Simulation summary

At the r2SCAN+rVV10 with dielectric-dependent hybrid r2SCAN band edges level, the ZnSnAs2(110) (I-42d)/InGaP2(112) (P-4m2) [zincblende (110)] heterojunction, coincidence cell 3 (remark: not checked against measurements) shows a VBO (ZnSnAs2 relative to InGaP2) of 0.51 eV and a CBO (ZnSnAs2 relative to InGaP2) of -0.76 eV.
According to r2SCAN+rVV10 with HSE06 band edges, the MgF2(101) (P4_2/mnm)/AlTaO4(001) (Pbcn) heterojunction has a VBO (MgF2 relative to AlTaO4) of -2.50 eV and a CBO (MgF2 relative to AlTaO4) of 2.15 eV.
At the r2SCAN+rVV10 with HSE06 band edges level, the CsN3(110) (I4/mcm)/SiC2N4(111) (Pn-3m) heterojunction shows a VBO (CsN3 relative to SiC2N4) of 0.15 eV and a CBO (CsN3 relative to SiC2N4) of -0.01 eV.
According to r2SCAN+rVV10 with HSE06 band edges, the GaP(110) (F-43m)/Pb2O3(100) (P2_1/c) heterojunction has a VBO (GaP relative to Pb2O3) of 0.38 eV and a CBO (GaP relative to Pb2O3) of 0.61 eV.
According to r2SCAN+rVV10 with HSE06 band edges, the Al2O3(0001) (R-3c)/SiC2N4(111) (Pn-3m) heterojunction has a VBO (Al2O3 relative to SiC2N4) of -0.44 eV and a CBO (Al2O3 relative to SiC2N4) of 2.19 eV.
According to r2SCAN+rVV10 with HSE06 band edges, P4/nmm SnO(001) on F-43m BP(110) has a VBO (SnO relative to BP) of 0.190 eV and a CBO (SnO relative to BP) of -1.52 eV.
According to r2SCAN+rVV10 with HSE06 band edges, F-43m ZnSe(110) on P63mc GaN(11-20) has a VBO (ZnSe relative to GaN) of 0.477 eV and a CBO (ZnSe relative to GaN) of -0.381 eV.
At the r2SCAN+rVV10 with HSE06 band edges level, the MgTi2O5(001) (Cmcm)/InF3(01-12) (R-3c) heterojunction shows a VBO (MgTi2O5 relative to InF3) of 2.14 eV and a CBO (MgTi2O5 relative to InF3) of 0.148 eV.
According to r2SCAN+rVV10 with HSE06 band edges, the MgAl2O4(100) (Fd-3m)/PbS(100) (Fm-3m) heterojunction has a VBO (MgAl2O4 relative to PbS) of -2.65 eV.
At the r2SCAN+rVV10 with HSE06 band edges level, the CaTe(100) (Fm-3m)/BeO(11-20) (P6_3mc) heterojunction shows a VBO (CaTe relative to BeO) of 4.16 eV and a CBO (CaTe relative to BeO) of -3.41 eV.
At the r2SCAN+rVV10 with HSE06 band edges level, I41/a CaMoO4(001) on P63mc CdSe(11-20) shows a VBO (CaMoO4 relative to CdSe) of -2.70 eV and a CBO (CaMoO4 relative to CdSe) of 0.663 eV.
At the r2SCAN+rVV10 with HSE06 band edges level, the ZrSiO4(110) (I4_1/amd)/YPO4(110) (I4_1/amd) heterojunction, coincidence cell 2 shows a VBO (ZrSiO4 relative to YPO4) of 0.0174 eV and a CBO (ZrSiO4 relative to YPO4) of -1.36 eV.
At the r2SCAN+rVV10 with HSE06 band edges level, the PbI2(0001) (P6_3mc) [4H polytype]/PrBr3(10-10) (P6_3/m) heterojunction (remark: 4f levels left out) shows a VBO (PbI2 relative to PrBr3) of 1.08 eV and a CBO (PbI2 relative to PrBr3) of -1.03 eV.
At the r2SCAN+rVV10 with HSE06 band edges level, Pn-3m Cu2O(110) on F-43m ZnTe(110) shows a VBO (Cu2O relative to ZnTe) of 0.02 eV and a CBO (Cu2O relative to ZnTe) of -0.06 eV.
At the r2SCAN+rVV10 with HSE06 band edges level, the Sc2S3(001) (Fddd)/SrSb2O6(10-12) (P-31m) heterojunction shows a VBO (Sc2S3 relative to SrSb2O6) of 2.75 eV and a CBO (Sc2S3 relative to SrSb2O6) of -0.17 eV.
At the r2SCAN+rVV10 with HSE06 band edges level, the Ba2SnO4(001) (I4/mmm)/MoSe2(0001) (P6_3/mmc) heterojunction shows a VBO (Ba2SnO4 relative to MoSe2) of -0.08 eV and a CBO (Ba2SnO4 relative to MoSe2) of 2.94 eV.